Computed values

Calculations on CePa$_{2}$Pu$_{3}$N$_{6}$ (space group C2/m) with r2SCAN meta-GGA yield a nearest neighbours (Pa–N) of 2.39 Å, a nearest neighbours (Ce–N) of 2.50 Å and a nearest neighbours (Pu–N) of 2.50 Å. Calculations on Rh3Cu4 (space group I4/mmm) with r2SCAN meta-GGA yield an elastic constant (C11) of 296 GPa, an elastic constant (C12) of 153 GPa, an elastic constant (C13) of 178 GPa, an elastic constant (C33) of 217 GPa, an elastic constant (C44) of 123 GPa and an elastic constant (C66) of 87.6 GPa.